Simulation summary

Calculations on Cs2InNbSe4 (C2) with r²SCAN+rVV10 yield an enthalpy of formation of -1.06 eV/atom.
Calculations on Cr5RuB4 (P4/m, no. 83) with GGA-PBE yield an enthalpy of formation of -0.38 eV/atom.
Calculations on potassium metaantimonate (Fd-3m, no. 227) with r²SCAN+rVV10 yield an enthalpy of formation of -1.83 eV/atom.
With r2SCAN meta-GGA, we obtain for Zr3NiO (Cmcm, no. 63) an enthalpy of formation of -1.40 eV/atom.
Calculations on calcium iodate (C2/c, no. 15) with r2SCAN meta-GGA yield an enthalpy of formation of -1.09 eV/atom. As measured, Ca(IO3)2 (P21/c) has a formation enthalpy of -1002.5 kJ/mol (single crystal, 298 K).
With GGA-PBEsol, we obtain for NaCaP (Pnma, no. 62) an enthalpy of formation of -0.80 eV/atom.
With MACE-MPA-0 (machine-learned potential), we obtain for Ge5C3 (P-43m, no. 215) an enthalpy of formation of 0.51 eV/atom.
With r²SCAN+U, we obtain for K2V4O9 (I-4, no. 82) an enthalpy of formation of -2.36 eV/atom.